Simulation summary

Formula; Symmetry; Functional; Result
Sn3SiGe8; P31m; MACE-MPA-0 (machine-learned potential); "volume of the unit cell (Z = 1) 311.5 Å³; volume per atom 25.96 Å³"
K2FeSe2O6; R-3m; B3LYP; volume of the unit cell (hexagonal axes, 33 atoms) 521.9 Å³